crystal & symmetry & system & functional & result \\
\hline
Ni₂Pd₆B & Pmmm, No. 47 & double counting: fixed, bands: pbesol, kelvin: 600 & PBEsol+DMFT at 600 K with a fixed double counting, paramagnetic & paramagnet's gap by DMFT 0.0 eV; paramagnet's largest lasting local moment along one axis by DMFT 0.72 μB; largest instantaneous local moment along one axis by DMFT 1.08 μB \\
Ni₅Rh₆Be₅ & P4/mmm, No. 123 & double counting: fixed, kelvin: 600 & PBEsol+DMFT at 600 K with a fixed double counting, paramagnetic & paramagnet's gap by DMFT 0.0 eV; mass enhancement by DMFT 1.70; electronic heat capacity coefficient γ by DMFT, per formula unit 70.2 mJ/(mol K²); paramagnet's largest lasting local moment along one axis by DMFT 0.40 μB; largest instantaneous local moment along one axis by DMFT 1.17 μB \\
Nb12Mn3Sn & Fm-3 & double counting: fixed, bands: r2scan, kelvin: 600 & r²SCAN+DMFT at 600 K with a fixed double counting, paramagnetic & paramagnet's gap by DMFT 0.0 eV; mass enhancement by DMFT 1.31; electronic heat capacity coefficient γ by DMFT, per formula unit 53.5 mJ/(mol K²); paramagnet's largest lasting local moment along one axis by DMFT 0.93 μB; largest instantaneous local moment along one axis by DMFT 2.32 μB \\
Ti₂Fe₃Si & P6₃/mmc, No. 194 & double counting: fixed, bands: pbesol, kelvin: 600 & PBEsol+DMFT at 600 K with a fixed double counting, paramagnetic & paramagnet's gap by DMFT 0.0 eV; mass enhancement by DMFT 2.26; electronic heat capacity coefficient γ by DMFT, per formula unit 80.6 mJ/(mol K²); paramagnet's largest lasting local moment along one axis by DMFT 0.91 μB; largest instantaneous local moment along one axis by DMFT 1.94 μB \\